DFT results

Cs2AgTaS4 (C2) was studied in r2SCAN+rVV10, where its unit cell volume (Z = 2) equals 504.6 Å³.

HfZrTiTe6 (R3) was studied in optB88-vdW, where its unit cell volume (hexagonal axes) equals 829.4 Å³ and its number of formula units Z equals 3.

Within DFT (r2SCAN), tetragonal CaTiO3 is found to have a conventional cell volume of 224.9 Å³, a number of atoms in the cell of 20 and a volume per atom of 11.25 Å³.

Within PBE+D3(BJ), In3GaSe4 (P3m1) is found to have a unit cell volume of 225.7 Å³ and a number of atoms in the cell of 8.

Within r2SCAN+rVV10, SiSSe (C2/m) is found to have a unit cell volume (12 atoms) of 314.1 Å³ and a volume per atom of 26.18 Å³.

Within HSEsol, Ag4ZrSe4 (I-42m) is found to have a conventional cell volume (Z = 2) of 455.2 Å³.

IrCu2Ga (P4/mmm) was studied in r2SCAN-L, where its volume of the conventional unit cell (4 atoms) equals 52.30 Å³ and its volume per atom equals 13.08 Å³.

LuHfO3F (Pc) was studied in hybrid DFT (HSE06), where its unit cell volume (Z = 2) equals 144.2 Å³.